Simulation summary

We ran HSE on AlBeH₅ [P2₁] and found that its unit cell volume (Z = 2) is 123.2 Å³. When Al₃Ga₂InN₆ [P3m1] is calculated with HSE, the cell volume is 138.0 Å³ and the number of atoms in the cell is 12. We ran GGA-PBEsol on HfN₆WZr₄ [P3m1] and found that its volume of the conventional unit cell is 136.3 Å³ and its number of atoms in the cell is 12. We ran GGA-PBE on Au₈Mn₆Ni₈Si₇ [Fm-3m] and found that its cell volume V is 1651 Å³, its number of formula units Z is 4 and its volume per atom is 14.23 Å³. When TiSSe [I212121] is calculated with GGA-PBEsol, the volume of the conventional unit cell (Z = 4) is 307.7 Å³. When ordered Mg₀.₅Zn₀.₅Te [P-4m2] is calculated with PBEsol+SOC, the conventional cell volume (4 atoms) is 122.6 Å³. When C₃NbTa₂ [Immm] is calculated with r²SCAN, the conventional cell volume (Z = 2) is 133.9 Å³. When CdHf [Pm-3m] is calculated with r²SCAN, the volume of the unit cell is 41.56 Å³ and the number of formula units Z is 1. When Ca₂GaPd₂ [C2/c] is calculated with PET-MAD-S 1.6 (machine-learned potential), the volume of the unit cell (20 atoms) is 427.3 Å³. When Ga₃Te₂ [C2/m] is calculated with r²SCAN, the conventional cell volume (Z = 2) is 248.7 Å³. When KBF₄ (potassium borofluoride) [Cmcm] is calculated with r2SCAN+rVV10, the volume of the conventional unit cell (Z = 4) is 361.4 Å³. We ran r²SCAN on Li2Rh2B [P4/mbm] and found that its unit-cell volume (10 atoms) is 129.2 Å³. We ran HSE on Al₃In₃NP₅ [P3m1] and found that its cell volume V (12 atoms) is 254.5 Å³. We ran GGA-PBEsol on CuMgRh₆ [C2/m] and found that its unit cell volume is 217.7 Å³ and its number of formula units Z is 2. When Mo₃RbSe₃ [P6₃/m] is calculated with r2SCAN+rVV10, the cell volume is 332.8 Å³, the number of formula units Z is 2 and the volume per atom is 23.77 Å³. We ran PET-OMat-S (machine-learned potential) on Pd₂TaV [P4mm] and found that its cell volume V (Z = 1) is 62.12 Å³. We ran GGA-PBEsol on ordered Hf₀.₂₅Zr₀.₂₅Ti₀.₅O₂ [I-4] and found that its unit cell volume is 252.7 Å³, its number of atoms in the cell is 24 and its volume per atom is 10.53 Å³. We ran N12 on Sr2MgNSb [P4/mmm] and found that its conventional cell volume is 117.1 Å³, its number of formula units Z is 1 and its volume per atom is 23.43 Å³. We ran TPSS on rock-salt calcium monotelluride and found that its unit cell volume (Z = 4) is 260.6 Å³. We ran r²SCAN on Ag₂Mg₃W₅ [P4/nmm] and found that its cell volume is 1378 Å³ and its number of atoms in the cell is 80. We ran r2SCAN+U+rVV10 on WCl4 [Fdd2] and found that its unit cell volume (Z = 8) is 959.2 Å³. When HfAlB4 [Pbam] is calculated with r²SCAN, the unit-cell volume (24 atoms) is 222.0 Å³. We ran r²SCAN on Ga₄Ru₃Y₂ [Fmmm] and found that its volume of the unit cell is 646.6 Å³, its number of atoms in the cell is 36 and its volume per atom is 17.96 Å³. We ran MACE-MPA-0 (machine-learned potential) on Gd2CoIr5Pt4 [Immm] and found that its conventional cell volume is 421.4 Å³ and its number of atoms in the cell is 24. We ran GGA-PBEsol on ClFe₃O₈Pb₄ [P4/mmm] and found that its cell volume is 224.8 Å³ and its number of atoms in the cell is 16. When AuRh₂S₄ [Fd-3m] is calculated with r²SCAN, the cell volume V (56 atoms) is 1010 Å³. We ran vdW-DF2 on HfPtSe₃Te [P3m1] and found that its unit cell volume is 170.5 Å³ and its number of atoms in the cell is 6. When AgBi₂CuIn₂ [F222] is calculated with MS0, the volume of the unit cell (24 atoms) is 548.3 Å³. We ran CHGNet 0.3.0 (machine-learned potential) on Ge2STe [Cm] (remark: doubtful: it relaxed to a cell whose proportions differ from the given one's by over 8%) and found that its unit cell volume is 202.5 Å³ and its number of formula units Z is 2. When Mg(SCN)₂ (magnesium dithiocyanate) [C2/m] is calculated with r²SCAN, the unit-cell volume is 257.5 Å³ and the number of atoms in the cell is 14. We ran r²SCAN on Lu₃NbO₇ [Cm] and found that its unit cell volume (Z = 4) is 547.4 Å³ and its volume per atom is 12.44 Å³. We ran GGA-PBEsol on Na₃PTe₄ [Pmn2₁] and found that its unit cell volume (Z = 2) is 516.1 Å³.